Calculated properties

Task: estimate the r2SCAN+rVV10 with HSE06 band edges result for Ge on B's site in Sn5(BF4)F9 (P21/c) (in the growth that favours it most).
Answer: formation energy E_f of the defect with charge +1 for a Fermi level at the top of the valence band -0.63 eV, formation energy E_f of the defect with charge 0 for a Fermi level at the top of the valence band 1.19 eV and formation energy E_f of the defect with charge -1 for a Fermi level at the top of the valence band 3.12 eV

Q: What does DFT-r2SCAN give for KRhF4 (C2/c)?
A: The ΔE_hull is 10 meV/atom, the cohesive energy (E_coh) is 3.90 eV atom⁻¹ and the density ρ is 4.26 g/cm^3.

Q: What does r2SCAN+rVV10 give for Mn2CrSe6 (C2/m) (at 600 K) (remark: metallic, and in good metals electrons carry most of the heat; the lattice part leaves out scattering by electrons, so may be too high)?
A: The lattice contribution to the thermal conductivity parallel to a is 3.9 W m-1 K-1, the lattice thermal conductivity along [010] is 8.4 W m-1 K-1 and the c-axis phonon thermal conductivity kph is 3.3 W m-1 K-1.

Task: estimate the HSE06+SOC result for holes in K2AgNbS4 (Fddd).
Answer: Seebeck coefficient (1e+18 cm⁻³ doping, 900 K) 754 μV/K, Seebeck coefficient (1e+19 cm⁻³ doping, 900 K) 556 μV/K, Seebeck coefficient (1e+20 cm⁻³ doping, 900 K) 359 μV/K and Seebeck coefficient (1e+21 cm⁻³ doping, 900 K) 174 μV/K

Q: What does SevenNet-0 (machine-learned potential) give for NbVFe (P4/mmm) ((1+1) SL)?
A: The Voigt–Reuss–Hill shear modulus is 37.36 GPa, the isotropic Young's modulus in the Voigt–Reuss–Hill (VRH) scheme is 105.1 GPa, the Poisson's ratio (Hill) is 0.407, the isotropic aggregate VP is 5.472 km s⁻¹, the polycrystalline shear wave velocity is 2.169 km s⁻¹ and the Debye temperature from elastic constants is 304.2 K.

Task: estimate the DFT-r2SCAN result for IrGeP (Pmn21).
Answer: conduction-band effective mass 0.73 mₑ

Q: What does r2SCAN+U+rVV10 give for K2AgMnCl5 (Cmc21)?
A: The minimum Mn–Cl interatomic distance is 2.44 angstrom, the minimum Ag–Cl interatomic distance is 2.51 angstrom and the minimum K–Cl interatomic distance is 3.03 angstrom.

Q: What does DFT-r2SCAN give for CaPt3Ga2 (P6/mmm)?
A: The interband imaginary permittivity ε″ at 0.5 eV is 35, the interband imaginary permittivity ε″ at 0.75 eV is 55, the interband imaginary permittivity ε″ at 1 eV is 39, the interband imaginary permittivity ε″ at 1.25 eV is 22, the interband imaginary permittivity ε″ at 1.5 eV is 19 and the interband imaginary permittivity ε″ at 2 eV is 11.

Q: What does r2SCAN+SOC give for Sr4Bi2O (P21/m) (remark: The undoped crystal's own electrons and holes change the coefficient by 10 μV/K or more up to 10¹⁹ per cm³ at 600 K and up to 10²⁰ at 900 K, and the second set's often at heavier doping and lower temperature too. Those values, of which some even have their sign reversed, hang on the gap, and on giving electrons and holes the same relaxation time. r2SCAN usually makes a gap too narrow. HSE06 gives these bands a gap of 0.14 eV)?
A: The intrinsic conductivity normalised by the scattering time τ along the axis of highest σ at 300 K is 0.023 ×10¹⁸ per Ω m s, the intrinsic conductivity normalised by the scattering time τ along the axis of highest σ at 600 K is 0.36 ×10¹⁸ per Ω m s, the intrinsic conductivity normalised by the scattering time τ along the axis of highest σ at 900 K is 1.2 ×10¹⁸ per Ω m s, the σ2/τ (undoped, 300 K) is 0.021 ×10¹⁸ per Ω m s, the σ2/τ (undoped, 600 K) is 0.32 ×10¹⁸ per Ω m s and the σ2/τ (undoped, 900 K) is 0.99 ×10¹⁸ per Ω m s.

Task: estimate the r2SCAN+U result for Cd2FeGeO4 (P1) (at 300 K).
Answer: force from third-order IFCs as % of that from second-order IFCs at classical thermal displacements 19, percentage contribution of four-phonon processes to the scattering of heat-carrying phonons 19 and wave-like tunneling share of κL in percent 30

Q: What does DFT-HSE06 give for Hf2IrCu (Fm-3m)?
A: The DOS within ~0.2 eV of EF is 0.414 states/eV per atom and the Fermi-surface average of vF is 3.870 10⁵ m/s.

Task: estimate the DFT-r2SCAN result for Nd4MgRu (F-43m).
Answer: unscreened plasma energy of the conduction electrons 1.29 eV, energy of the lowest plasmon mode 11.42 eV, −ε1/ε2 at 633 nm 0.09, opaque-surface solar absorptance α_sol 38 %, VLT (10 nm film) 19 % and mean interband ε″ (800–2500 nm) 51

Task: estimate the r2SCAN+U shifted to the HSE06 gap result for NiGeF4 (Pmn21).
Answer: refractive index in the long-wavelength limit 1.59, optical dielectric constant 2.54, optical constant n at 589 nm 1.62, birefringence in the long-wavelength limit 0.009, double refraction for 589 nm light 0.013 and Abbe value 36

Task: estimate the RPBE against the same mixture result for K2Ni12As7 (P-6) (compare: mixture).
Answer: E_RPBE(compound) − E_RPBE(competing-phase mixture) 73 meV/atom

Task: estimate the BEEF-vdW, on RPBE's structures result for a (0001)-oriented TaBe3 surface (R-3m).
Answer: adsorption energy ΔE_O calculated with the BEEF-vdW functional -2.34 eV

Task: estimate the r2SCAN with HSE06 band edges result for Cl(O) in cubic La2O3 (optimal growth conditions for forming the defect) (remark: further charges may be stable).
Answer: formation energy E_f of the defect with charge +1 for a Fermi level at the top of the valence band -2.60 eV

Q: What does DFT-r2SCAN give for Cd9O2S7 (P-4m2)?
A: The cell volume per atom is 22.9 Å3/atom.

Task: estimate the r2SCAN+rVV10 result for Cd(Au) in BaAuGe (P213) (site fraction 1/8).
Answer: substitutional energy 0.83 eV

Q: What does DFT-r2SCAN give for Mn2Ir5SiB2 (P4/mbm)?
A: The cell volume per atom is 12.5 Å3/atom.

Q: What does DFT-r2SCAN give for Mg3Pd2Cu (P4/mmm)?
A: The DOS within ~0.2 eV of EF is 0.332 states/eV per atom, the directionally averaged bare plasma frequency is 7.175 eV, the ωp ∥ c is 7.485 eV, the mean ρ0 × λ over crystal directions is 9.361 10⁻¹⁶ Ω m², the ρ0λ within the basal plane is 9.103 10⁻¹⁶ Ω m² and the ρ × λ parallel to the c axis is 9.922 10⁻¹⁶ Ω m².

Q: What does r2SCAN+rVV10 give for Bi2SbAs (Fd-3m)?
A: The shear modulus μ is 40 GPa and the tensile modulus is 99 GPa.

Q: What does r2SCAN+rVV10 give for orthorhombic SiP2 (Pnma)?
A: The average Bader volume per Si atom is 8.8 Å^3 and the average Bader volume per P atom is 26.4 Å^3.

Task: estimate the r2SCAN shifted to the HSE06 gap+SOC result for PbLa2Br2 (R-3m).
Answer: calculated absorption onset relative to the band gap 0.49 eV, threshold energy for direct absorption of 10 per micrometer 0.80 eV, direct absorption coefficient at 589 nm 24 per μm and maximum theoretical PV efficiency for a 0.5-micrometer-thick absorber (direct absorption only) 1.9 %

Task: estimate the DFT-HSE06 result for Rb2LiAlF6 (P-3m1) (-2% biaxial strain in the (11-20) plane).
Answer: lattice constant a 5.881 angstrom, c-axis length 4.855 angstrom, density ρ 3.589 g/cm^3, nearest-neighbor distance averaged over all atoms 2.052 angstrom, shortest bond length from Rb to its first coordination sphere 2.951 angstrom and longest Rb bond length in the first coordination shell 3.678 angstrom

Task: estimate the optB88-vdW result for VMoN2 (P312).
Answer: formation energy per atom -0.93 eV atom⁻¹

Task: estimate the DFT-PBEsol result for K2SeI4 (I4/mmm).
Answer: Debye temperature from elastic constants 112.7 K

Q: What does DFT-HSE06 give for K2CdBr4 (P21)?
A: The calculated energy band gap is 4.49 eV.

Q: What does DFT-r2SCAN give for AuZn on AlN(000-1)?
A: The interfacial energy per unit area (γ_int) is 1.34 J/m2.

Task: estimate the DFT-r2SCAN result for Mg3FePt12 (P4/mmm).
Answer: Fe 3d projected DOS at the Fermi level (states/eV per Fe atom) 0.41 and Pt 5d projected DOS at the Fermi level (states/eV per Pt atom) 0.84

Q: What does DFT-r2SCAN give for CaTlH (P4/nmm)?
A: The ε1 at 633 nm is 5.4 and the optical dielectric constant (imaginary part, 633 nm) is 27.

Q: What does r2SCAN+rVV10 give for La4Bi3Te (I4/mmm)?
A: The calculated energy band gap is 0.00 eV.

Q: What does DFT-r2SCAN give for BaAg3Al2 (Cmcm)?
A: The DOS at EF is 0.45 per eV per atom.